First-principles data

## Mn₉Cu₆O₂₀ [Cm]
r2SCAN+U with the gap of HSE06, with independent particles results
film extinction coefficient at 365 nm: 1.08
refractive index n of the film at 365 nm: 2.24

## gamma-In₄Au₉
r²SCAN results
ε″ (interband, 3 eV): 7.7
ε″ (interband, 5 eV): 4.1

## SnZrCrO₆ [P4₂nm]
r2SCAN+U results
bulk modulus: 221 GPa

## Ba2Pt4ZnSn3 [P-4m2]
r²SCAN results
reflectivity at 450 nm: 43 %
reflectivity at 550 nm: 58 %
reflectivity at 633 nm: 60 %
reflectivity at 650 nm: 61 %

## AlB2P2As [Imm2], +0.5% biaxial strain in the (100) plane
r²SCAN results
minimum optical phonon frequency ω_min at the Γ point (imaginary modes negative): 128.6 cm^-1

## meridianiite-type MgCrO₄·11H₂O
HSE results
calculated band gap Eg: 4.7 eV

## CoTa2O6 [P42/mnm], (001) surface, ending in half a plane of CoO2 over TaO2, from the bulk band edges
r2SCAN+U results
surface electron affinity (EA): 3.6 eV

## ZnSrAs₂ [I4/mmm]
r²SCAN results
principal EFG component Vzz at the Sr site: -0.55 ×10²¹ V/m²
EFG asymmetry parameter η at the Sr site: 0.00
modulus of the strontium nuclear quadrupole coupling e²Qq/h: 4.07 MHz
highest ν_NQR(Sr): 0.679 MHz
principal EFG component Vzz at the Zn site: -0.98 ×10²¹ V/m²
EFG asymmetry parameter η at the Zn site: 0.00

## Ni₂LaGe₂ [P4/nmm]
r²SCAN results
mean imaginary part of the interband dielectric function from 800 to 2500 nm: 30

## Ga₂In₃F₉ [R-3c]
r²SCAN results
average QTAIM charge of In: 0.95 e
average QTAIM charge of Ga: 2.16 e
average QTAIM charge of F: -0.80 e

## Sc₃YO₆ [Ia-3]
r²SCAN results
bulk modulus: 175 GPa

## a-Al₀.₄O₀.₆, Na_Al defect, mean over sites
HSE results
remark: this method failed its lab check; a learned potential made the glass
trap level Et − Ev (1-/0): 1.57 eV
trap depth Ec − Et (1-/0): 3.89 eV
trap level Et − Ev (2-/1-): 1.43 eV
trap depth Ec − Et (2-/1-): 4.03 eV
trap level Et − Ev (2-/0): 1.50 eV
trap depth Ec − Et (2-/0): 3.96 eV

## In₆TeO₁₂ [R-3], Sb_Te defect
r2SCAN with HSE06 band edges results
ZPL energy for electron capture by the 0 charge state: 1.97 eV
Franck–Condon relaxation energy on electron trapping by the 0 charge state: 1.03 eV
avg. phonon energy (e⁻ capture at q = 0): 48 meV
lower bound on the Huang–Rhys factor S for electron capture in charge state 0: 21.4
classical electron capture barrier for charge state 0: 0.21 eV
vertical emission energy for radiative electron capture by the 0 state: 0.94 eV

## Ag₂EuSrSb₂ [P-3m1]
r2SCAN+rVV10 results
mean Sr Bader volume: 20.2 Å^3
mean Eu Bader volume: 21.2 Å^3
mean Ag Bader volume: 24.8 Å^3
mean Sb Bader volume: 36.3 Å^3

## Zr₂Ge [I4/mcm]
r²SCAN results
cell volume per atom: 20 Å³ per atom

## Ag2MgSiSe3S [Cm], S vacancy, in the growth that favours it most
r2SCAN with HSE06 band edges results
formation energy E_f of the defect with charge +2 for a Fermi level at the top of the valence band: 0.79 eV
formation energy E_f of the defect with charge +1 for a Fermi level at the top of the valence band: 1.61 eV
formation energy E_f of the defect with charge 0 for a Fermi level at the top of the valence band: 1.59 eV
formation energy E_f of the defect with charge -1 for a Fermi level at the top of the valence band: 3.18 eV
formation energy E_f of the defect with charge -2 for a Fermi level at the top of the valence band: 5.28 eV

## MoW₆Nb [P4/mmm]
r²SCAN results
resistivity ρ at 300 K: 6 μΩ-cm

## Ga₂Ni₉Mo [P4/mmm]
r²SCAN results
hyperbolic spectral bandwidth Δ(ħω): 0.00 eV
mean imaginary part of the interband dielectric function from 800 to 2500 nm: 66

## IrRu₅Tc₂ [Amm2]
r²SCAN results
CIE L*: 86
colour parameter a*: -2
b* value: -3
CIELAB chroma: 3

## Cu3Au-type SnPt₃, -1% biaxial strain in the (001) plane
WC results
density of states N(E) averaged over approximately EF ± 0.2 eV: 0.305 states/eV per atom
average Fermi velocity: 3.141 10⁵ m/s

## Sc3RuGe3 [C2/m]
r²SCAN results
ε″ (interband, 3 eV): 15
ε″ (interband, 5 eV): 10

## CeLaSrN₃ [P3m1]
HSE results
calculated band gap Eg: 2.0 eV

## Sc3HfAs4 [Cmmm]
r²SCAN results
barycentre of the filled part of the As 4p band referenced to the Fermi energy: -3.42 eV

## CuCsSbSe₃ [P2₁/m], 121Sb Mössbauer effect
r2SCAN+rVV10 results
Sb Mössbauer isomer shift with respect to InSb: -6.08 mm/s
nuclear quadrupole coupling constant of antimony: 0.52 mm/s
principal EFG component Vzz at the Sb site: -1.20 ×10²¹ V/m²
EFG asymmetry parameter η at the Sb site: 0.70